Simulation summary

Task: estimate the r2SCAN result for AgAuF<sub>2</sub> [R-3m, #166].
Answer: electrons per atom (filled shells, Ag 4d) 9.9, band centre from the Fermi level (filled shells, Ag 4d) -2.57 eV, electrons per atom (filled shells, Au 5d) 9.5, band centre from the Fermi level (filled shells, Au 5d) -2.80 eV, electrons per atom (filled shells, F 2p) 5.6 and band centre from the Fermi level (filled shells, F 2p) -5.14 eV

Task: estimate the r2SCAN result for Cu<sub>2</sub>GaInSe<sub>4</sub> [I-4, #82] (ε_[110] = +2%, uniaxial).
Answer: lowest optical phonon at the zone centre (negative if imaginary) 59.58 cm⁻¹

Task: estimate the r²SCAN with HSE06 band edges result for Al<sub>Zr</sub> in CuInSe<sub>3</sub>Zr [Cmcm, #63].
Answer: transition level above valence band (0/-1) 0.00 eV and transition level below conduction band (0/-1) 0.79 eV

Task: estimate the r2SCAN result for GeSiY [Cmcm, #63].
Answer: field gradient Vzz (Y) -1.68 ×10²¹ V/m², field gradient's asymmetry (Y) 0.42, field gradient Vzz (Ge) -16.5 ×10²¹ V/m², field gradient's asymmetry (Ge) 0.09, quadrupole coupling size (Ge) 78.3 MHz and highest NQR line (Ge) 13.0 MHz

Task: estimate the r²SCAN+rVV10 result for BaTcO4Br [C2/m].
Answer: quadrupole coupling size (Tc) 11.1 MHz, highest NQR line (Tc) 1.83 MHz, field gradient Vzz (Br) -4.12 ×10²¹ V/m², field gradient's asymmetry (Br) 0.49, quadrupole coupling size (Br) 30.8 MHz and highest NQR line (Br) 16.0 MHz

Q: What does PBEsol give for a neutral Y interstitial in La2YGaN [P4/mmm] (30-atom cell)?
A: The density of states within about 0.4 eV of the Fermi level is 0.546 states/eV per atom.

Task: estimate the GW (G0W0 from r²SCAN) result for ordered inverse spinel zinc orthotitanate (start: r²SCAN).
Answer: theoretical band gap 4.6 eV
Experiment gives Zn2TiO4 (cubic inverse spinel, Fd-3m) an optical gap of 3.44 eV (direct Tauc plot, phase assigned within multiphase powder, diffuse reflectance Tauc plot).

Task: estimate the r2SCAN result for AlCa<sub>2</sub> [Pnma, #62].
Answer: unscreened plasma energy of free electrons 2.01 eV, least unscreened plasma energy over polarisations 1.64 eV, lowest plasmon 10.78 eV, plasmonic quality −ε1/ε2 at 633 nm 0.40, sunlight absorbed by an opaque piece 40 % and daylight through a 10 nm film 33 %

Task: estimate the the RPA on two polymorphs result for scandium fluoride (ScF<sub>3</sub>) [P6/mmm, #191].
Answer: correction by the RPA to the energy above the start 0.0 meV per atom, energy above the start by the RPA 0.0 meV per atom and lowering by the RPA of the energy above the start 0.0 meV per atom

Task: estimate the r2SCAN result for InN<sub>2</sub>SnY<sub>4</sub> [P-6m2, #187].
Answer: states at the Fermi level per eV per atom of its element (Y 4d) 0.66, states at the Fermi level per eV per atom of its element (In 5s) 0.036, states at the Fermi level per eV per atom of its element (In 5p) 0.37, states at the Fermi level per eV per atom of its element (Sn 5s) 0.015, states at the Fermi level per eV per atom of its element (Sn 5p) 0.19 and states at the Fermi level per eV per atom of its element (N 2p) 0.034

Q: What does r2SCAN give for tantalum oxynitride (TaON) [C2/m, #12] (T/K = 600)?
A: The lattice thermal conductivity is 4.4 W/(m K), the isotopically pure lattice thermal conductivity is 4.4 W/(m K), the lattice thermal conductivity in 100 nm grains is 3.3 W/(m K), the lattice thermal diffusivity is 1.6 mm²/s, the isochoric heat capacity is 2.81 MJ/(m³ K) and the heat capacity weighted anharmonic linewidth percent of frequency is 4.6.

Task: estimate the r2SCAN result for Ti4Fe2Ga5 [P2/m].
Answer: electrons per atom (filled shells, Ti 3d) 2.9, band centre from the Fermi level (filled shells, Ti 3d) -1.87 eV, electrons per atom (filled shells, Fe 3d) 6.9, band centre from the Fermi level (filled shells, Fe 3d) -2.10 eV, electrons per atom (filled shells, Ga 4s) 1.1 and band centre from the Fermi level (filled shells, Ga 4s) -6.64 eV

Task: estimate the r2SCAN result for MgNi<sub>8</sub>Sn<sub>4</sub>Sr [I422, #97].
Answer: plasma frequency 3.15 eV, rms Fermi velocity 3.38 ×10⁵ m/s, resistivity times mean free path 18.2 ×10⁻¹⁶ Ω m², lowest plasma frequency 2.80 eV, highest plasma frequency 3.75 eV and resistivity times mean free path along best axis 13.1 ×10⁻¹⁶ Ω m²

Task: estimate the HSE06 result for calcium carbonate (CaCO<sub>3</sub>) [P2<sub>1</sub>2<sub>1</sub>2<sub>1</sub>, #19].
Answer: theoretical band gap 7.6 eV

Task: estimate the HSE06 with spin–orbit coupling result for holes in Na2Sb2(C2O4)F6 [C2/c].
Answer: highest power factor over relaxation time (300 K) 7.0 ×10¹⁰ W/(m K² s), highest power factor over relaxation time (600 K) 14 ×10¹⁰ W/(m K² s) and highest power factor over relaxation time (900 K) 18 ×10¹⁰ W/(m K² s)

Task: estimate the HISS result for Au<sub>2</sub>Br<sub>3</sub>IK<sub>6</sub> [C2, #5].
Answer: lowest optical phonon at the zone centre (negative if imaginary) 32.00 cm⁻¹